First-principles data

HSE06 gives Hf2S2Se4V in C2/m a net spin moment of 0.11 μB per atom.

r2SCAN+rVV10 predicts that P-43n Ag3PO4(110) on F-43m TiPtSn(110) has an ideal work of separation of 2.22 J/m^2, a minimum interfacial distance of 1.87 Å and an interface dipole potential of 0.737 eV.

r2SCAN predicts that Co2SiZr2 in C2/c has a real part ε1 of the complex permittivity for 633 nm light of -3.4 and an absorptive part ε2 of the complex permittivity for 633 nm light of 25.

r2SCAN predicts that NaCuMgSe2 in P2/c has a minimum copper–selenium bond distance d_min of 2.24 Å, a minimum magnesium–selenium bond distance d_min of 2.63 Å and a minimum sodium–selenium bond distance d_min of 2.96 Å.

r2SCAN gives BaO12P4Rb2 in I-4 an elastic constant C11 of 47.0 GPa, an elastic constant C12 of 5.8 GPa, an elastic constant C13 of 12.8 GPa, an elastic constant C33 of 55.0 GPa, an elastic constant C44 of 19.3 GPa and an elastic constant C66 of 17.2 GPa.

PBEsol gives CuHfPdRu in P4/mmm (2 + 2 superlattice) an average volume per atom of 14.7 Å³/atom.

HSE06 predicts that In2O8Si2Sr in P21/c has a computed Eg^dir of 4.41 eV and a computed electronic band gap Eg with SOC included of 4.41 eV.

r2SCAN gives ScMgZn17 in R3m a plasma frequency of 4.23 eV, an rms electron group velocity at EF of 6.71 ×10⁵ m/s, a λ × ρ0 of 19.4 ×10⁻¹⁶ Ω m², a smallest principal plasma frequency of 4.23 eV, a maximum Drude plasma frequency of 4.24 eV and a resistivity–mean free path product along the best axis of 19.4 ×10⁻¹⁶ Ω m².